First-principles data

crystal  symmetry  functional  c44 [GPa]  Poisson's ratio (Hill)
NaBeAs  #187  PET-MAD-S 1.6 (machine-learned potential)  13.90  0.203